Calculated properties

Sc2AlN3 (#12)
functional: WC
cell volume: 249.9 Å³
number of atoms in the cell: 24

LiCaH3 (#221)
functional: PET-OMat-S+D3(BJ) (machine-learned potential)
cell volume: 44.61 Å³
number of atoms in the cell: 5

tetragonal LaNbO4
functional: r2SCAN meta-GGA
conventional cell volume (24 atoms): 338.8 Å³

BaZn2AlGe (#42)
functional: r2SCAN meta-GGA
volume of the conventional unit cell (20 atoms): 439.8 Å³
volume per atom: 21.99 Å³